Computed values

CuPt-type In0.5Ga0.5P, substitutional chromium impurity at the gallium site
functional: HSE06
(0/-) acceptor level above the valence band: 0.67 eV
(0/-) acceptor level below the conduction band: 0.82 eV